Computed values

[AM05] VNbC (P3m1): cell volume = 36.84 Å³, number of formula units Z = 1